{"formula": "Pmmn TaNi3(010) on F-43m CdS(110)", "xc": "r2SCAN+rVV10", "remark": "this method failed a lab check: work of separation", "work of separation [J m-2]": 2.25}
{"formula": "hexagonal NbSe₂ (0001) on a hexagonal SrPd₅ (0001) substrate", "xc": "r2SCAN+rVV10", "work of separation [J m-2]": 1.92, "shortest interatomic distance across the interface [Å]": 2.48, "contact potential difference Φ(NbSe₂) − Φ(SrPd₅) [eV]": 1.90}
{"formula": "monoclinic Cu₂GeSe₃ (010) on a cubic InSb (110) substrate", "xc": "r2SCAN+rVV10", "work of separation [J m-2]": 0.67, "shortest interatomic distance across the interface [Å]": 2.62, "interface dipole barrier [eV]": 0.80}
{"formula": "hexagonal Re (0001) on an orthorhombic BaCu₂Se₂ (001) substrate", "xc": "r2SCAN+rVV10", "remark": "this method failed a lab check: work of separation", "work of separation [J m-2]": 2.65}